DFT results

Compound & Symmetry & Theory & Result \\
\hline
BAl$_2$N$_2$As & P3m1 & AM05 & mean electron mass 0.27 m_e \\
Zr$_4$Au$_3$In & P4/mmm & r2SCAN & states at the Fermi level 0.74 per eV per atom \\